First-principles data

barium borate (BaB2O4) (R3c, no. 161), +2% uniaxial strain parallel to [0001] by r2SCAN meta-GGA -> mean transverse strain -0.268 %